{"compound": "Li3CuAl2O6", "space_group": "C2/m", "method": "r2SCAN meta-GGA", "antiferromagnetic ordering temperature [K]": 26, "mean-field critical temperature [K]": 35, "paramagnetic Curie temperature θ_p [K]": 17, "bandwidth of the spin-wave dispersion [meV]": 12, "maximum spin-wave velocity [km/s]": 2.6, "lowest spin-wave speed c_min [km/s]": 1.3}